| Crystal | Symmetry | Case | Method | Isotropic surface stress f (tensile positive) [N/m] |
|---|---|---|---|---|
| LaYO₃(010) | Imma | half a plane of LaO termination above O | r²SCAN | 0.3 |